Simulation summary

TiTa2V2B6 (space group Cmmm) | DFT-r2SCAN | E above hull: 31 meV atom⁻¹ | crystal binding energy relative to isolated atoms: 7.03 eV per atom | density of states at the Fermi energy: 0.20 per eV per atom | bare linear specific-heat coefficient γb: 5.2 mJ/(mol K²) | mass density: 8.96 g/cm3 | energy of formation including the spin-orbit interaction: -0.929 eV per atom
tetragonal TlAlSe2 (space group I4/mcm) | a learned potential, harmonic, on a structure that the potential relaxed and DFT didn't | upper-to-lower edge frequency ratio of the lowest phonon band gap (machine-learning potential, 1 if no gap): 1.39 | zero-point vibrational energy (ZPVE) from a machine-learning interatomic potential: 29.1 meV atom⁻¹ | harmonic lattice entropy at 298 K from ML force field phonons: 166.4 J/(mol K)
cubic RuCuTi2 (space group Fm-3m) | DFT (LDA) | lowest zone-centre optic mode frequency (negative when imaginary): 146.2 1/cm | mean coefficient of linear thermal expansion at T = 300 K: 9.144 ppm/K | macroscopic Grüneisen parameter at 300 K: 1.912 | constant-pressure heat capacity at 300 K: 96.76 J/(mol K) | absolute entropy at 298.15 K: 127.72 J/(mol K)
orthorhombic ScAsO3 (space group Pnma) | r2SCAN, harmonic, at constant volume | harmonic heat capacity at 298 K by r2SCAN: 98.5 J/(mol K)
C14 NbCo2 (space group P6_3/mmc) | DFT-r2SCAN | E above hull: 17 meV atom⁻¹ | crystal binding energy relative to isolated atoms: 5.36 eV per atom | density of states at the Fermi energy: 1.17 per eV per atom | bare linear specific-heat coefficient γb: 8.31 mJ/(mol K²) | mass density: 8.91 g/cm3; vs experimental value: NbCo2 (MgCu2 type, Fd-3m): Sommerfeld coefficient = 18.9 mJ/(mol K²)
orthorhombic LiLuSiO4 (space group Pnma) | DFT-r2SCAN | Cv(50 K): 18.9 J/(mol K) | Cv(100 K): 51.1 J/(mol K) | Cv(200 K): 97.3 J/(mol K) | Cv(298 K): 123.9 J/(mol K) | Cv(600 K): 156.8 J/(mol K) | Cv(1000 K): 167.3 J/(mol K)
orthorhombic Ir4Co2Ru3 (space group Immm) | PBEsol+DMFT | Sommerfeld coefficient γ: 24.228 mJ/(mol K²)
hexagonal PdCu6Ge (space group P-6m2) | DFT-r2SCAN | E above hull: 59 meV atom⁻¹ | crystal binding energy relative to isolated atoms: 3.96 eV per atom | density of states at the Fermi energy: 0.31 per eV per atom | bare linear specific-heat coefficient γb: 5.76 mJ/(mol K²) | mass density: 9.41 g/cm3
hexagonal Zr4InC2Bi (space group P-6m2) | DFT-r2SCAN | E above hull: 17 meV atom⁻¹ | crystal binding energy relative to isolated atoms: 6.12 eV per atom | density of states at the Fermi energy: 0.27 per eV per atom | bare linear specific-heat coefficient γb: 5.04 mJ/(mol K²) | mass density: 7.96 g/cm3 | energy of formation including the spin-orbit interaction: -0.783 eV per atom
beta-Ti2Se | DFT-r2SCAN | E above hull: 6 meV atom⁻¹ | crystal binding energy relative to isolated atoms: 4.89 eV per atom | density of states at the Fermi energy: 0.70 per eV per atom | bare linear specific-heat coefficient γb: 4.95 mJ/(mol K²) | mass density: 5.96 g/cm3
cubic HfNb3C4 (space group Pm-3m) | r2SCAN, harmonic | ratio of the frequencies just above and just below the lowest phonon gap in r2SCAN (1 for a gapless spectrum): 2.05 | vibrational zero-point energy at the r²SCAN level: 69.2 meV atom⁻¹ | lattice vibrational entropy (r2SCAN, T = 298 K): 149.6 J/(mol K)
monoclinic SnTeO4 (space group C2) | PET-MAD, harmonic, at constant volume, on a structure that the potential relaxed and DFT didn't | constant-volume heat capacity CV at 298 K (MLIP, harmonic approximation): 115.2 J/(mol K)
rhombohedral LaPdPtAl (space group R3m) | DFT-r2SCAN | E above hull: 31 meV atom⁻¹ | crystal binding energy relative to isolated atoms: 5.39 eV per atom | density of states at the Fermi energy: 0.55 per eV per atom | bare linear specific-heat coefficient γb: 5.20 mJ/(mol K²) | mass density: 9.30 g/cm3 | energy of formation including the spin-orbit interaction: -1.057 eV per atom
tetragonal YAu2Si2 (space group I4/mmm) | DFT-PBEsol | lowest zone-centre optic mode frequency (negative when imaginary): 52.62 1/cm | mean coefficient of linear thermal expansion at T = 300 K: 12.86 ppm/K | macroscopic Grüneisen parameter at 300 K: 2.323 | constant-pressure heat capacity at 300 K: 119.25 J/(mol K) | absolute entropy at 298.15 K: 184.50 J/(mol K)
LaTaN2 (space group R-3m) | DFT-r2SCAN | E above hull: 119 meV atom⁻¹ | crystal binding energy relative to isolated atoms: 6.76 eV per atom | density of states at the Fermi energy: 0.36 per eV per atom | bare linear specific-heat coefficient γb: 3.40 mJ/(mol K²) | mass density: 10.75 g/cm3 | energy of formation including the spin-orbit interaction: -1.390 eV per atom
tetragonal Ta4TiNbFe2 (space group P4/mmm) | PBEsol+DMFT | Sommerfeld coefficient γ: 22.536 mJ/(mol K²)
monoclinic Nb2Rh2Pd (space group C2/m) | DFT-r2SCAN | E above hull: 77 meV atom⁻¹ | crystal binding energy relative to isolated atoms: 5.97 eV per atom | density of states at the Fermi energy: 0.81 per eV per atom | bare linear specific-heat coefficient γb: 9.50 mJ/(mol K²) | mass density: 10.64 g/cm3
hexagonal Ti3Ni2Ag3 (space group P-62m) | PBEsol+DMFT | Sommerfeld coefficient γ: 20.264 mJ/(mol K²)
monoclinic FeRhSe4 (space group P2_1/c) | DFT-r2SCAN | E above hull: 66 meV atom⁻¹ | crystal binding energy relative to isolated atoms: 3.74 eV per atom | density of states at the Fermi energy: 0.25 per eV per atom | bare linear specific-heat coefficient γb: 3.54 mJ/(mol K²) | mass density: 7.14 g/cm3
hexagonal YNiP (space group P6_3/mmc) | PBEsol+DMFT | Sommerfeld coefficient γ: 3.786 mJ/(mol K²)
rhombohedral Mn2ScInO6 (space group R3) | r2SCAN+U | Cv(50 K): 20 J/(mol K) | Cv(100 K): 68 J/(mol K) | Cv(200 K): 152 J/(mol K) | Cv(298 K): 194 J/(mol K) | Cv(600 K): 233 J/(mol K) | Cv(1000 K): 243 J/(mol K)
amorphous Si29S71 | r2SCAN+rVV10 (remark: a learned potential made the glass) | vibrational entropy (300 K): 3.19 k_B per atom | zero-point energy: 54.7 meV atom⁻¹
tetragonal SrIr4Zn8 (space group I4/mmm) | DFT-r2SCAN | E above hull: 15 meV atom⁻¹ | crystal binding energy relative to isolated atoms: 3.56 eV per atom | density of states at the Fermi energy: 0.35 per eV per atom | bare linear specific-heat coefficient γb: 10.7 mJ/(mol K²) | mass density: 11.06 g/cm3 | energy of formation including the spin-orbit interaction: -0.315 eV per atom
hexagonal CaNi4C (space group P6/mmm) | DFT-r2SCAN | E above hull: 20 meV atom⁻¹ | crystal binding energy relative to isolated atoms: 4.83 eV per atom | density of states at the Fermi energy: 0.60 per eV per atom | bare linear specific-heat coefficient γb: 8.46 mJ/(mol K²) | mass density: 6.61 g/cm3
Pt3In phase | DFT-r2SCAN | volume change on formation from the elements: -10.33 % | formation enthalpy: -167.44 kJ/mol | energy above the convex hull of competing phases: -26.92 kJ/mol
tetragonal CaY8 (space group I4/mmm) | DFT-r2SCAN | E above hull: 91 meV atom⁻¹ | crystal binding energy relative to isolated atoms: 3.80 eV per atom | density of states at the Fermi energy: 1.00 per eV per atom | bare linear specific-heat coefficient γb: 21.33 mJ/(mol K²) | mass density: 4.00 g/cm3
1T-TaTe2 (space group P-3m1) | r2SCAN+rVV10 | E above hull: 39 meV atom⁻¹ | crystal binding energy relative to isolated atoms: 4.84 eV per atom | density of states at the Fermi energy: 0.59 per eV per atom | bare linear specific-heat coefficient γb: 4.17 mJ/(mol K²) | mass density: 8.83 g/cm3 | energy of formation including the spin-orbit interaction: -0.383 eV per atom; vs experimental value: TaTe2 (phase not stated): density = 9.4 g/cm³ (monoclinic)
cubic Mn3IrSi (space group P2_13) | DFT-r2SCAN | E above hull: 0.0 meV atom⁻¹ | crystal binding energy relative to isolated atoms: 4.78 eV per atom | density of states at the Fermi energy: 0.43 per eV per atom | bare linear specific-heat coefficient γb: 5.05 mJ/(mol K²) | mass density: 9.20 g/cm3 | energy of formation including the spin-orbit interaction: -0.480 eV per atom
monoclinic Ti2NbCo4Ag (space group P2/m) | PBEsol+DMFT | Sommerfeld coefficient γ: 32.592 mJ/(mol K²)
CaScHfIr2 (space group I-4m2) | DFT-r2SCAN | E above hull: 58 meV atom⁻¹ | crystal binding energy relative to isolated atoms: 6.16 eV per atom | density of states at the Fermi energy: 0.44 per eV per atom | bare linear specific-heat coefficient γb: 5.20 mJ/(mol K²) | mass density: 9.92 g/cm3 | energy of formation including the spin-orbit interaction: -0.800 eV per atom
monoclinic Li5Zn2Ni3In5O15 (space group C2) | harmonic phonons (r2SCAN, with PBEsol+U's Born charges) | ratio of the frequencies just above and just below the lowest phonon gap in r2SCAN (1 for a gapless spectrum): 1 | vibrational zero-point energy at the r²SCAN level: 57.5 meV atom⁻¹ | lattice vibrational entropy (r2SCAN, T = 298 K): 615 J/(mol K) | harmonic heat capacity at 298 K by r2SCAN: 612 J/(mol K) | r2SCAN harmonic volumetric specific heat at 298 K: 3.32 MJ/(m³·K)
orthorhombic LaMnAl4 (space group Cmcm) | DFT-r2SCAN | E above hull: 104 meV atom⁻¹ | crystal binding energy relative to isolated atoms: 3.91 eV per atom | density of states at the Fermi energy: 0.48 per eV per atom | bare linear specific-heat coefficient γb: 6.84 mJ/(mol K²) | mass density: 4.28 g/cm3